{"formula": "cubic InP(100)/kesterite Cu₂ZnGeTe₄(100) stack, coincidence cell 2", "xc": "r2SCAN+rVV10", "smallest cross-interface atomic separation [Å]": 2.23}
{"formula": "hexagonal AlB₂(0001)/6H SiC(10-10) stack", "xc": "r2SCAN+rVV10", "smallest cross-interface atomic separation [Å]": 1.91}
{"formula": "Fm-3m Ca(100) on P-43m Cu3VSe4(100)", "xc": "r2SCAN+rVV10", "smallest cross-interface atomic separation [Å]": 2.66}
{"formula": "cubic ZnAl₂O₄(111)/hexagonal GaN(11-20) stack", "xc": "r2SCAN+rVV10", "smallest cross-interface atomic separation [Å]": 1.78}
{"formula": "P63/mmc Re(0001) on I4/mmm Ca4Bi2O(001)", "xc": "r2SCAN+rVV10", "smallest cross-interface atomic separation [Å]": 2.93, "interface dipole barrier [eV]": 2.13}
{"formula": "C15 LuIr₂(100)/rhombohedral Bi₂Te₂Se(0001) stack", "xc": "r2SCAN+rVV10", "smallest cross-interface atomic separation [Å]": 2.62, "interface dipole barrier [eV]": -0.789}
{"formula": "orthorhombic Rb₂S₃(100)/cuprite Cu₂O(110) stack", "xc": "r2SCAN+rVV10", "smallest cross-interface atomic separation [Å]": 2.09}
{"formula": "P4/mmm BaNb4O6(001) on Fm-3m MgO(100)", "xc": "r2SCAN+rVV10", "smallest cross-interface atomic separation [Å]": 2.17, "interface dipole barrier [eV]": 0.221}
{"formula": "cubic ScAl₃(100)/orthorhombic InBr(010) stack", "xc": "r2SCAN+rVV10", "smallest cross-interface atomic separation [Å]": 2.77, "interface dipole barrier [eV]": 0.41}
{"formula": "P63/mmc AuSn(10-11) on F-43m BeSe(110)", "xc": "r2SCAN+rVV10", "smallest cross-interface atomic separation [Å]": 2.34, "interface dipole barrier [eV]": 0.0634}
{"formula": "orthorhombic MoP₂(010)/cubic Rb₂Se(111) stack", "xc": "r2SCAN+rVV10", "smallest cross-interface atomic separation [Å]": 3.35, "interface dipole barrier [eV]": 2.01}
{"formula": "Pm-3m PdCu3(110) on Pnma GeS(001)", "xc": "r2SCAN+rVV10", "smallest cross-interface atomic separation [Å]": 2.21, "interface dipole barrier [eV]": 0.04}